DFT results

With DFT (r2SCAN), we obtain for a (310)-oriented surface of As2 Cu1 O8 Sr2 (C2/m) (terminated by 3 O over O, from the bulk band edges) a surface ionization energy of 6.99 eV. With r2SCAN with HSE06 band edges, we obtain for F vacancy in YSnF7 (P21/c) (site 4e at 0.48 0.23 0.36) a unpaired electrons (charge +1) of 0.00, a unpaired electrons (charge 0) of 1 and a unpaired electrons (charge -1) of 0.00. Calculations on Al on Mg's site in Mg3N2 (Ia-3) (in the growth that favours it most) with r2SCAN with HSE06 band edges (remark: further charges may be stable) yield a formation energy with Fermi level in mid gap of -0.57 eV. Calculations on Be1 Ca3 O4 (I$\bar{4}$2m) with HISS yield a computed band gap of 6.07 eV.